First-principles data

r²SCAN+U run on CaLaCoFeO6 (Pc) finished: number of electrons in occupied 3d states per Fe atom = 5.6, centroid of the occupied Fe 3d PDOS (E_VBM = 0) = -6.01 eV, number of electrons in occupied 2p states per O atom = 5.0, centroid of the occupied O 2p PDOS (E_VBM = 0) = -2.80 eV
r2SCAN meta-GGA run on Hf2BiP (R3m) finished: number of electrons in occupied 5d states per Hf atom = 3.2, normalized first moment of the occupied Hf 5d projected density of states about E_F = -3.07 eV, number of electrons in occupied 6s states per Bi atom = 1.6, normalized first moment of the occupied Bi 6s projected density of states about E_F = -11.50 eV, number of electrons in occupied 6p states per Bi atom = 3.6, normalized first moment of the occupied Bi 6p projected density of states about E_F = -3.10 eV
r2SCAN meta-GGA run on CaPtTeO6 (P-31c) finished: number of electrons in occupied 5d states per Pt atom = 7.6, centroid of the occupied Pt 5d PDOS (E_VBM = 0) = -3.44 eV, number of electrons in occupied 5s states per Te atom = 0.8, centroid of the occupied Te 5s PDOS (E_VBM = 0) = -9.89 eV, number of electrons in occupied 5p states per Te atom = 1.2, centroid of the occupied Te 5p PDOS (E_VBM = 0) = -5.96 eV
r2SCAN meta-GGA run on Tl3In(AsO4)2 (C2/m) finished: number of electrons in occupied 5p states per In atom = 0.7, centroid of the occupied In 5p PDOS (E_VBM = 0) = -4.57 eV, number of electrons in occupied 4s states per As atom = 0.5, centroid of the occupied As 4s PDOS (E_VBM = 0) = -8.60 eV, number of electrons in occupied 4p states per As atom = 1.2, centroid of the occupied As 4p PDOS (E_VBM = 0) = -4.96 eV
r2SCAN meta-GGA run on BaLaAu2 (P21/m) finished: number of electrons in occupied 5d states per Au atom = 9.7, normalized first moment of the occupied Au 5d projected density of states about E_F = -4.81 eV
r2SCAN meta-GGA run on K2TiOS2 (C2/c) finished: number of electrons in occupied 3p states per S atom = 5.0, centroid of the occupied S 3p PDOS (E_VBM = 0) = -1.74 eV
r2SCAN meta-GGA run on Zr5Rh2In4 (Pbam) finished: number of electrons in occupied 4d states per Zr atom = 3.0, normalized first moment of the occupied Zr 4d projected density of states about E_F = -2.21 eV, number of electrons in occupied 4d states per Rh atom = 8.3, normalized first moment of the occupied Rh 4d projected density of states about E_F = -3.24 eV, number of electrons in occupied 5s states per In atom = 1.1, normalized first moment of the occupied In 5s projected density of states about E_F = -6.33 eV
r2SCAN meta-GGA run on CaPt5Ga2 (Immm) finished: number of electrons in occupied 5d states per Pt atom = 9.0, normalized first moment of the occupied Pt 5d projected density of states about E_F = -3.27 eV, number of electrons in occupied 4s states per Ga atom = 1.3, normalized first moment of the occupied Ga 4s projected density of states about E_F = -7.23 eV, number of electrons in occupied 4p states per Ga atom = 2.3, normalized first moment of the occupied Ga 4p projected density of states about E_F = -4.22 eV
r2SCAN meta-GGA run on SmPdPb (P-62m) finished: number of electrons in occupied 5d states per Sm atom = 2.1, normalized first moment of the occupied Sm 5d projected density of states about E_F = -2.30 eV, number of electrons in occupied 4d states per Pd atom = 9.3, normalized first moment of the occupied Pd 4d projected density of states about E_F = -3.35 eV, number of electrons in occupied 6s states per Pb atom = 1.5, normalized first moment of the occupied Pb 6s projected density of states about E_F = -9.07 eV
r²SCAN+rVV10 run on Ba6Bi2AsP (P21/c) finished: number of electrons in occupied 5p states per Ba atom = 6.0, centroid of the occupied Ba 5p PDOS (E_VBM = 0) = -13.23 eV, number of electrons in occupied 6s states per Bi atom = 1.8, centroid of the occupied Bi 6s PDOS (E_VBM = 0) = -9.25 eV, number of electrons in occupied 6p states per Bi atom = 4.9, centroid of the occupied Bi 6p PDOS (E_VBM = 0) = -0.71 eV
r2SCAN meta-GGA run on SrBiOsO6 (P-31c) finished: number of electrons in occupied 6s states per Bi atom = 1.6, normalized first moment of the occupied Bi 6s projected density of states about E_F = -8.99 eV, number of electrons in occupied 6p states per Bi atom = 1.2, normalized first moment of the occupied Bi 6p projected density of states about E_F = -5.01 eV, number of electrons in occupied 5d states per Os atom = 4.9, normalized first moment of the occupied Os 5d projected density of states about E_F = -5.67 eV
r2SCAN meta-GGA run on SrNi2Si2N (I4/mmm) finished: number of electrons in occupied 3d states per Ni atom = 8.9, normalized first moment of the occupied Ni 3d projected density of states about E_F = -2.54 eV, number of electrons in occupied 3p states per Si atom = 2.7, normalized first moment of the occupied Si 3p projected density of states about E_F = -4.16 eV, number of electrons in occupied 2p states per N atom = 4.6, normalized first moment of the occupied N 2p projected density of states about E_F = -4.99 eV